First-principles data

MgZn2-type DyMg2 was studied in DFT-r2SCAN, where its ρ(300 K) equals 48 micro-ohm cm.

Sc3Sb2Te (#71) was studied in DFT-r2SCAN, where its ρ(300 K) equals 21 micro-ohm cm.